Ge$_{2}$PbSi$_{2}$Sn (Cm) was studied in LDA, where its unit cell volume (Z = 4) equals 621.4 Å³ and its volume per atom equals 25.89 Å³.

Ta7V7WPoO40 (Cm) was studied in r2SCANh, where its unit cell volume (112 atoms) equals 1819 Å³.

Within PBEsol, ordered Cd$_{0.5}$Zn$_{0.5}$O (R3m) is found to have a unit cell volume (hexagonal axes) of 164.1 Å³ and a number of atoms in the cell of 12.

Within PBEsol, Cd3Zn3S5Se (Pmm2) is found to have a unit cell volume (Z = 1) of 218.7 Å³.

RuGe (Pm-3m) was studied in LDA, where its unit cell volume (Z = 1) equals 26.41 Å³ and its volume per atom equals 13.20 Å³.

Within r²SCAN, GaTaZn$_{2}$ (P4/mmm) is found to have a unit cell volume (Z = 1) of 59.36 Å³.

Within r2SCAN+rVV10, GeS$_{10}$Sb$_{6}$ (R-3m) is found to have a unit cell volume (hexagonal axes) of 1211 Å³ and a number of formula units Z of 3.

NaLiTaNbO6 (R3) was studied in PBE, where its unit cell volume (hexagonal axes) equals 353.1 Å³ and its number of formula units Z equals 3.